Compound & Symmetry & Method & Result \\
\hline
trigonal OsBa$_2$O$_6$ & P-3m1, no. 164 & r2SCAN & cell volume (9 atoms) 128.6 Å³ \\
rock-salt CdS & Fm-3m, no. 225 & WC & cell volume 157.7 Å³; number of atoms in the cell 8; volume per atom 19.72 Å³ \\
tetragonal MoRuV$_6$ & P4/mmm, no. 123 & PBEsol & cell volume (Z = 1) 105.3 Å³; volume per atom 13.17 Å³ \\
orthorhombic TiCaO$_3$ & - & rigid-ion Morse (force field) & cell volume 224.7 Å³; number of atoms in the cell 20 \\